Calculated properties

[PBEsol] TaWAs2 [No. 44]: lowest zone-center optical phonon frequency (negative if imaginary) = 121.2 cm⁻¹, mean linear expansion coefficient α at 300 K = 6.121 ppm/°C, Grüneisen parameter at 300 K = 1.588, constant-pressure heat capacity (Cp) at 300 K = 94.72 J/(mol K), entropy at 298.15 K = 126.04 J/(mol K)
[r2SCAN+rVV10] amorphous Zr0.42Te0.58O2 (remark: a learned potential made the glass): phonon entropy at 300 K = 2.63 k_B per atom, zero-point vibrational energy (ZPVE) = 64.7 meV/atom
[r²SCAN] Ba2HfO2S2 [I4/mmm]: CV at 50 K = 44.8 J/(mol K), CV at 100 K = 94.5 J/(mol K), CV at 200 K = 140.7 J/(mol K), CV at 298 K = 156.8 J/(mol K), CV at 600 K = 170.1 J/(mol K), CV at 1000 K = 172.9 J/(mol K)
[r²SCAN] WCo7 [No. 187]: energy above the ground-state hull = 161 meV/atom, E_coh = 4.97 eV atom⁻¹, total density of states (TDOS) at EF = 0.96 per eV per atom, γ_band = 18.08 mJ/(mol K²), D_calc = 11.17 g cm⁻³, E_form (SOC) = 0.162 eV atom⁻¹